compound & symmetry & system & theory & remark & result & measured \\
\hline
Ba2 Ir1 Os1 Pa6 (111) surface & Fm-3m, #225 & same orientation, cut at a different position & r²SCAN & perhaps lowered by a distortion & γ_surf 0.88 J/m2 & - \\
GaN (gallium mononitride) & - & +1.5% equibiaxial strain in (0001), other strain components zero & GGA-PBEsol & - & E_strained − E_unstrained 6.122 meV per atom & - \\
Ca1 N1 & C2/m, #12 & - & r²SCAN & - & ρ_calc 2.56 g/cm^3; cohesive energy per atom 4.29 eV/atom & - \\
Ru & Fm-3m & - & GGA-PBEsol & - & unit-cell edge length a 3.768 Å; ρ_calc 12.55 g/cm^3; mean nearest-neighbour distance 2.665 Å; average distance between Ru and its 12 nearest neighbours 2.665 Å & Ru (P63/mmc): density = 12.44 g/cm³ \\
Br1 Ca1 Cu1 O2 & Cmcm, #63 & - & r2SCANh & - & formation enthalpy -1.75 eV/atom & - \\
HgF2 & Fm-3m & - & GGA-PBE & - & electron band mass 0.27 m_0 & - \\
LaYO₃ (lanthanum yttriate) & R3c, #161 & - & r²SCAN & - & total magnetic moment per atom 0.00 μ_B/atom & - \\
Hf1 Mo2 Pa1 & Fm-3m, #225 & - & r²SCAN & - & total magnetic moment per atom 0.00 μ_B/atom & - \\
KTaO3 & Pm-3m & at 4 GPa & GGA-PBEsol & doubtful & lowest zone-center optical phonon frequency (negative if imaginary) 110.9 cm^-1 & - \\
B7 Ni6 Ta2 & P-3, #147 & - & GGA-PBE & - & total magnetic moment per atom 0.00 μ_B/atom & - \\
Bi3 Pt4 Sb3 Sn6 & R3, #146 & - & r²SCAN & - & incompressibility 84 GPa & - \\
hexagonal trisodium antimonide & P6₃/mmc, #194 & under biaxial strain of +1% in the (0001) plane & PBE+D3(BJ) & - & electron band mass 0.07 m_0 & - \\
Mn1 Rb2 Te2 & Ibam, #72 & - & GGA-PBE & - & total magnetic moment per atom 0.00 μ_B/atom & - \\
Ca1 Sn2 & P-3m1, #164 & - & r²SCAN & - & ρ_calc 5.05 g/cm^3; cohesive energy per atom 3.36 eV/atom; density of states at the Fermi energy 0.11 per eV per atom & - \\
Au1 Ga1 Se1 Te1 & P4/mmm, #123 & - & MACE-MPA-0 (machine-learned potential) & - & G_VRH 19.68 GPa; E_Hill 52.29 GPa; polycrystalline Poisson's ratio ν (Hill average) 0.328; longitudinal sound velocity v_l (polycrystalline) 3.043 km s⁻¹; transverse wave speed c_T in a polycrystalline solid 1.539 km s⁻¹; elastic-constant Debye temperature T_D 179.0 K & - \\
K3RhO3 & P-1 & double counting: following, kelvin: 1200 & PBEsol+DMFT at 1200 K, paramagnetic & - & DMFT gap in the paramagnetic phase 0.4 eV; largest dynamically screened local magnetic moment along a single axis in the paramagnetic phase (DMFT) 1.7 μ_B; largest instantaneous local magnetic moment along one axis from DMFT 1.96 μ_B & - \\